1. ordered PbSnSe$_{0.5}$Te$_{0.75}$S$_{0.75}$ (C2/m): hybrid DFT (HSE06) (remark: doubtful: the cell and its end members may not have kept one structure) ΔE$_{mix}$ vs. Cmmm Pb$_{2}$Sn$_{2}$SeTe$_{3}$ and Cmmm Pb$_{2}$Sn$_{2}$SeS$_{3}$ 20.66 meV per atom